DFT results

formula	space group	case	method	result
Hf3Nb3Sn2	R32	-	r²SCAN	mean Bader charge on hafnium atoms 0.88 e; mean Bader charge on niobium atoms -0.01 e; mean Bader charge on tin atoms -1.31 e
diamond cubic Si	Fd-3m	As on Si's site next to interstitial N	HSE	metastable (+2/+1) CTL above the VBM 0.23 eV; metastable (+2/+1) CTL below the CBM 0.92 eV; metastable (+1/0) CTL above the VBM 0.10 eV; metastable (+1/0) CTL below the CBM 1.05 eV
cubic SrCr3Ti4O12	Im-3, #204	-	r2SCAN+U shifted to the HSE06 gap	direct absorption coefficient at 589 nm 1.8 per μm; ideal solar conversion efficiency of a 0.5 micron thick PV cell without phonon-assisted absorption 17.2 %
Ra3Cu2H8	R-3m	-	r²SCAN	electron effective mass mn* (density of states) 1.9 m₀; conduction-band effective DOS at room temperature 6.5e+19 cm^-3; energy separation to the next conduction band 0.64 eV; effective hole mass 1.3 m₀; hole DOS effective mass 3.1 m₀; effective DOS Nv (T = 300 K) 1.4e+20 cm^-3